Simulation summary

According to DFT-HSE06, vysotskite (PdS) (P42/m) has a conventional cell volume (Z = 8) of 275.5 Å³ and a volume per atom of 17.22 Å³.
At the r2SCAN-L level, CrAs2 (P63/mmc) shows a unit cell volume of 104.6 Å³ and a number of formula units Z of 2.
At the DFT-r2SCAN level, Ta2RhAu (P4/mmm) shows a unit cell volume of 65.09 Å³, a number of formula units Z of 1 and a volume per atom of 16.27 Å³.
According to PET-OMATPES (a learned potential that was trained on r2SCAN), at its own relaxed structure and not DFT's, C14 CaMg2 has a unit-cell volume of 338.5 Å³ and a number of formula units Z of 4.
At the DFT-r2SCAN level, CuO (P42/mmc) shows a cell volume (4 atoms) of 43.13 Å³.
According to PBE+D3(BJ), Al2Se2Te (R3m) has a unit cell volume (hexagonal axes, 15 atoms) of 340.9 Å³.
At the optPBE-vdW level, BaLa2Cu (P4mm) shows a unit cell volume of 138.7 Å³ and a number of atoms in the cell of 4.
According to DFT-HSE06, Cu3Au-type TiIr3 has a cell volume V (Z = 1) of 56.38 Å³ and a volume per atom of 14.10 Å³.
At the MS2 level, wolframite-type InNbO4 shows a unit cell volume (Z = 2) of 145.0 Å³ and a volume per atom of 12.08 Å³.
At the r2SCAN+U level, LiCoPO4 (Cc) shows a cell volume V (Z = 4) of 337.7 Å³ and a volume per atom of 12.06 Å³.
According to PET-OMAD-S (machine-learned potential), Sr4PbTeSe4 (I4/m) has a cell volume V of 615.8 Å³ and a number of formula units Z of 2.
At the SevenNet-l3i5 (machine-learned potential) level, modified-fluorite RuO2 shows a unit cell volume of 117.6 Å³ and a number of atoms in the cell of 12.
At the r2SCAN+rVV10 level, BaBPO5 (P3221) shows a volume of the unit cell of 304.3 Å³ and a number of atoms in the cell of 24.
At the PET-OMat-S+D3(BJ) (machine-learned potential) level, CdCl2-type CdBr2 (R-3m) shows a volume of the unit cell (hexagonal axes, Z = 3) of 262.8 Å³.
According to DFT-PBE, SrCd2Sb2 (P-3m1) has a unit cell volume (5 atoms) of 157.0 Å³.
According to r2SCAN+rVV10, Sr4YTe5 (I4/m) has a volume of the unit cell (Z = 2) of 697.0 Å³.